Computed values

[LDA] AgYPo2 (Imma): calculated band gap = 0.0 eV
[G0W0 with spin-orbit coupling] hexagonal MoTeSe (P6₃mc): calculated band gap = 1.0 eV
[r²SCAN] monoclinic LuY₂ScGa₂Sb₂O₁₄ (C2/m): calculated band gap = 3.5 eV
[r²SCAN] tetragonal Nb₄VGe₃ (niobium vanadium germanide) (I4/mcm): calculated band gap = 0.0 eV
[LDA] orthorhombic Ag₂O₃ (silver oxide) (Fdd2): calculated band gap = 0.4 eV
[HSE06] tetragonal Ba₂Sr₂Sb₂O (I4/mmm): calculated band gap = 1.1 eV
[HSE06] tetragonal intermetallic MnFePt₂ (I4̄m2): calculated band gap = 0.0 eV
[GW (G0W0@r2SCAN)] rhombohedral Y₂Sc₂AlN₅ (yttrium scandium aluminum nitride) (R3m), +2% [11̄00] uniaxial strain: calculated band gap = 0.9 eV
[HSEsol] orthorhombic intermetallic YbCuIn₂ (Cmcm): calculated band gap = 0.0 eV
[HSE06] Na4Pd3IrO8 (C2/m): calculated band gap = 1.2 eV
[r2SCANh] tetragonal Sr₂HFBr₂ (P4̄m2), in the Ba₂HFBr₂ lattice: calculated band gap = 5.2 eV
[r²SCAN] orthorhombic La₂CuSi (lanthanum copper silicide) (Amm2): calculated band gap = 0.0 eV
[HSE06] tetragonal AlN (aluminum nitride) (P4₂/mnm), (110)-oriented surface, 5.6 Å thin film: calculated band gap = 3.0 eV [measured: bulk AlN (phase not stated): band gap = 6.2 eV (298 K, second group's measurement, ±0.1 eV, optical absorption)]
[HSE06] Zr2TaVGe2 (Immm): calculated band gap = 0.0 eV
[r2SCANh] trigonal KNaAu₂Te₂ (potassium sodium gold telluride) (P3̄m1), in the KNaAg₂Te₂ lattice: calculated band gap = 0.0 eV
[r²SCAN] triclinic Tb₂Cu(SO₄)₂(TeO₃)₂ (P1̄) (remark: 4f levels left out): calculated band gap = 1.7 eV
[PBEsol] HfSi2GeO8 (Cmmm): calculated band gap = 3.0 eV
[PBEsol] orthorhombic intermetallic Sr₃Mg₂Au₃Sn (Amm2): calculated band gap = 0.0 eV
[r²SCAN] monoclinic Sc₆Sb₃TeSe₂ (C2/m): calculated band gap = 0.0 eV
[r2SCAN0] chalcopyrite CuGaTe₂: calculated band gap = 2.3 eV [measured: band gap = 1.2 eV (chalcopyrite, 300 K)]
[HSE06] trigonal HgZn₂Te₃ (mercury zinc telluride) (P3m1): calculated band gap = 1.1 eV
[HSE06] K3Sr(PO4)2 (C2/m): calculated band gap = 1.9 eV
[HSE06] tetragonal intermetallic Nb₃W₅ (P4/mmm): calculated band gap = 0.0 eV
[r2SCANh] rhombohedral AgNO₃ (R3m): calculated band gap = 3.1 eV